{"formula": "Ti3TeS5", "sg": "P3m1, #156", "xc": "r2SCAN+rVV10", "unit cell volume (9 atoms) [Å³]": 185.0, "volume per atom [Å³]": 20.55}
{"formula": "Ni3Ta4", "sg": "P6/mmm, #191", "xc": "r²SCAN", "unit cell volume (7 atoms) [Å³]": 101.9}
{"formula": "Nb2NiTe6", "sg": "C2/m", "xc": "r2SCAN+rVV10", "unit cell volume (Z = 2) [Å³]": 484.6}
{"formula": "AlMo4", "sg": "I4/m, #87", "xc": "r²SCAN", "unit cell volume [Å³]": 154.2, "number of formula units Z": 2, "volume per atom [Å³]": 15.42}
{"formula": "CuCaO2", "sg": "P4/mmm, #123", "xc": "GGA-PBEsol", "unit cell volume (4 atoms) [Å³]": 46.10}
{"formula": "In8Al2As8BiSb", "sg": "Pm, #6", "xc": "PET-MAD-S 1.6 (machine-learned potential)", "unit cell volume [Å³]": 577.6, "number of formula units Z": 1}
{"formula": "V2MgO6", "sg": "C2/m, #12", "xc": "r²SCAN", "unit cell volume [Å³]": 232.9, "number of atoms in the cell": 18}
{"formula": "fcc Au", "xc": "PET-OMat-S (machine-learned potential)", "unit cell volume [Å³]": 71.76, "number of atoms in the cell": 4, "volume per atom [Å³]": 17.94}
{"formula": "4H-SnS2", "xc": "r2SCAN+D3(BJ)", "unit cell volume (Z = 2) [Å³]": 137.8}
{"formula": "PtCo3Rh", "sg": "R3m, #160", "xc": "GGA-PBEsol", "unit cell volume (hexagonal axes, Z = 3) [Å³]": 183.9, "volume per atom [Å³]": 12.26}
{"formula": "NbC", "sg": "P63mc, #186", "xc": "GGA-PBEsol", "unit cell volume [Å³]": 164.9, "number of atoms in the cell": 12}
{"formula": "TaAmYb2O6", "sg": "P21/c, #14", "xc": "r²SCAN", "unit cell volume (20 atoms) [Å³]": 274.2, "volume per atom [Å³]": 13.71}
{"formula": "α-quartz SiO2", "sg": "P3221, #154", "xc": "PBE+D3", "unit cell volume (9 atoms) [Å³]": 113.1, "volume per atom [Å³]": 12.57}
{"formula": "Hf3GeO8", "sg": "P4/mmm, #123", "xc": "GGA-PBE", "unit cell volume (Z = 1) [Å³]": 128.6, "volume per atom [Å³]": 10.72}
{"formula": "RhFe6As", "sg": "I4/mmm, #139", "xc": "r²SCAN", "unit cell volume [Å³]": 203.8, "number of atoms in the cell": 16}
{"formula": "LaCoPtAs2", "sg": "I-4m2", "xc": "r²SCAN", "remark": "doubtful", "unit cell volume [Å³]": 191.2, "number of atoms in the cell": 10}
{"formula": "Ta2Au", "sg": "P4/nmm", "xc": "GGA-PBEsol", "unit cell volume [Å³]": 104.1, "number of atoms in the cell": 6, "volume per atom [Å³]": 17.34}
{"formula": "Ce2LaI2Br5", "sg": "I4/mmm, #139", "xc": "r2SCAN+U", "unit cell volume [Å³]": 1346, "number of atoms in the cell": 40}
{"formula": "AlRuLa2O6", "sg": "P4/mmm, #123", "xc": "SevenNet-0 (machine-learned potential)", "unit cell volume [Å³]": 118.8, "number of atoms in the cell": 10, "volume per atom [Å³]": 11.88}
{"formula": "cubic Laves phase Rh2Gd", "xc": "r²SCAN", "unit cell volume (Z = 8) [Å³]": 427.9}
{"formula": "rock-salt SrTe", "sg": "Fm-3m, #225", "xc": "SevenNet-0 (machine-learned potential)", "unit cell volume (Z = 4) [Å³]": 304.5}
{"formula": "Ti4Ge3Si", "sg": "P21/m, #11", "xc": "r²SCAN", "unit cell volume [Å³]": 250.1, "number of atoms in the cell": 16}
{"formula": "In2BiTe", "sg": "I41/amd", "xc": "r2SCAN+rVV10", "unit cell volume [Å³]": 476.0, "number of formula units Z": 4}
{"formula": "CuSbTe3", "sg": "R3m, #160", "xc": "r2SCAN+D4", "unit cell volume (hexagonal axes, 15 atoms) [Å³]": 395.9}
{"formula": "GeTe", "sg": "Cmcm", "xc": "r2SCAN+D4", "unit cell volume (Z = 4) [Å³]": 249.5}
{"formula": "TiZr2WSi4", "sg": "Pm, #6", "xc": "GGA-PBE", "unit cell volume (8 atoms) [Å³]": 128.5, "volume per atom [Å³]": 16.07}
{"formula": "Ti2CaBaO6", "sg": "Pmm2, #25", "xc": "GGA-PBE", "unit cell volume [Å³]": 131.5, "number of formula units Z": 1, "volume per atom [Å³]": 13.15}
{"formula": "Pd2PtZn", "sg": "P4/mmm, #123", "xc": "r²SCAN", "unit cell volume (4 atoms) [Å³]": 58.39}
{"formula": "FeAl", "sg": "Pm-3m, #221", "xc": "r²SCAN", "remark": "doubtful: it relaxed to a cell whose proportions differ from the given one's by over 8%", "unit cell volume [Å³]": 24.98, "number of atoms in the cell": 2}
{"formula": "AlMo2Si", "sg": "Cmcm, #63", "xc": "r²SCAN", "unit cell volume (Z = 4) [Å³]": 237.4}
{"formula": "AlAg2Ti", "sg": "P4/mmm, #123", "xc": "GGA-PBEsol", "unit cell volume [Å³]": 64.85, "number of atoms in the cell": 4}
{"formula": "TiHf2N3", "sg": "Immm, #71", "xc": "GGA-PBEsol", "unit cell volume [Å³]": 129.3, "number of formula units Z": 2}